Calculated properties

Within PBE, the strontium samarium copper selenide SrSmCuSe$_{3}$ (No. 63) is found to have a ρ$_{calc}$ of 5.83 g cm⁻³ and a formation energy ΔE$_{cp}$ relative to the most competing phases of -36 meV per atom.

Within r²SCAN+U+rVV10, the copper manganese chloride CuMn$_{2}$Cl$_{6}$ (No. 12) is found to have a ρ$_{calc}$ of 3.44 g cm⁻³, a formation energy ΔE$_{cp}$ relative to the most competing phases of 55 meV per atom and a total density of states (TDOS) at E$_{F}$ of 0.08 per eV per atom.

Within r2SCAN, the lutetium ruthenium oxide LuRuO$_{4}$ (No. 8) is found to have a ρ$_{calc}$ of 7.97 g cm⁻³, a formation energy ΔE$_{cp}$ relative to the most competing phases of 95 meV per atom and an E$_{coh}$ per atom of 5.85 eV per atom.

ThBi intermetallic (No. 225) was studied in r²SCAN+rVV10, where its ρ$_{calc}$ equals 10.85 g cm⁻³, its formation energy ΔE$_{cp}$ relative to the most competing phases equals 17 meV per atom, its E$_{coh}$ per atom equals 5.19 eV per atom and its total density of states (TDOS) at E$_{F}$ equals 0.80 per eV per atom.